Crystal, Space group, System, Functional, "Constant-volume heat capacity at 298 K (r2SCAN, harmonic approximation) [J/(mol K)]", experiment
Tm2TeO6, P42/mnm, -, "r2SCAN, harmonic, at constant volume", 170.1, -
Ag4CuI5, P-1, -, "r2SCAN+rVV10, harmonic, at constant volume", 246, -
MgNb6O16, P1, -, "r2SCAN, harmonic, at constant volume", 426, -
NaCl-type HfC, -, -, "r2SCAN, harmonic, at constant volume", 37.6, heat capacity = 34.4 J/(mol K) (298.15 K)
CuPN2, I-42d, element: Cu, "r2SCAN, harmonic, at constant volume", 63.6, -
TaHS2, R3m, -, "r2SCAN+rVV10, harmonic, at constant volume", 68.4, -
La2NiP, Cmcm, -, "r2SCAN, harmonic, at constant volume", 95.6, -
CaHfO3, R-3, -, "r2SCAN, harmonic, at constant volume", 98.0, -
TiOS, I4/m, -, "r2SCAN+rVV10, harmonic, at constant volume", 61.5, -
Sr4AuZn3, Pmm2, -, "r2SCAN, harmonic, at constant volume", 196.0, -
RaAg2GeS4, I222, element: Ge, "r2SCAN+rVV10, harmonic, at constant volume", 184.8, -
Cd3I2, C2/m, -, "r2SCAN+D4, harmonic, at constant volume", 123.0, -
FeNi3B2, Fmm2, -, "r2SCAN, harmonic, at constant volume", 124.8, -
delafossite CuAlO2, R-3m, element: Cu, "r2SCAN, harmonic, at constant volume", 70.0, -
Ba2Pt2ZnIn, P-4m2, -, "r2SCAN, harmonic, at constant volume", 147.0, -
KIO3, R3c, -, "r2SCAN, harmonic, at constant volume", 102.0, KIO3 (P1): heat capacity = 106 J/(mol K) (298 K)
SrAg, Cmcm, -, "r2SCAN, harmonic, at constant volume", 49.2, -
In2GeTe, I-42d, -, "r2SCAN+rVV10, harmonic, at constant volume", 96.0, -
K2PtAs2, Cmcm, element: Pt, "r2SCAN, harmonic, at constant volume", 120.5, -
KLi2BO3, Pnma, -, "r2SCAN+rVV10, harmonic, at constant volume", 116.9, -
NaBa2Y3Ag3Te9, Cmcm, -, "r2SCAN, harmonic, at constant volume", 441, -
CsK2As, Fm-3m, -, "r2SCAN+rVV10, harmonic, at constant volume", 98.0, -
PuMnAl2, Cmcm, -, "r2SCAN, harmonic, at constant volume", 91.6, -
Li3Pt4Ge, Im-3m, -, "r2SCAN, harmonic, at constant volume", 172.8, -
Ra2Pd2Au, Cmmm, -, "r2SCAN, harmonic, at constant volume", 123.5, -
Tc3Co4Si, I4/mmm, -, "r2SCAN, harmonic, at constant volume", 181.6, -
LiErS2, R-3m, element: Li, "r2SCAN, harmonic, at constant volume", 92.0, -
HgSb2, P-3m1, -, "r2SCAN, harmonic, at constant volume", 73.8, -
NaLi4F5, Cmc21, -, "r2SCAN, harmonic, at constant volume", 198, -
SrCu3Ru4O12, Im-3, -, "r2SCAN, harmonic, at constant volume", 386, -
wurtzite BAs, P63mc, -, "r2SCAN, harmonic, at constant volume", 34.0, "BAs (zincblende, F-43m): heat capacity = 31.4 J/(mol K) (300 K)"
PbTa2O6, Pnma, element: Pb, "r2SCAN, harmonic, at constant volume", 175.5, -